First-principles data

1. InSiTe3 in P-31m: BEEF-vdW calculated max. energy gap near EF 0.441 eV, calculated ε(lowest unoccupied) − ε(highest occupied) 0.441 eV
2. WMoCr14 in P4/mmm: r²SCAN magnetization M 0.01 μ_B/atom